AgGaSiS$_{4}$ (I-4, No. 82), T/K = 300 by r2SCAN => κ$_{L}$ ∥ a (within one 100 nm grain) 1.5 W m-1 K-1, κ$_{L}$ along b in a single 100 nm grain 1.5 W m-1 K-1, c-axis κ$_{ph}$ within one 100 nm crystallite 1.7 W m-1 K-1
Na$_{2}$CdTeS (P3m1, No. 156), T/K = 300 by r2SCAN+rVV10 => κ$_{L}$ ∥ a (within one 100 nm grain) 1.1 W m-1 K-1, κ$_{L}$ along b in a single 100 nm grain 1.1 W m-1 K-1, c-axis κ$_{ph}$ within one 100 nm crystallite 0.58 W m-1 K-1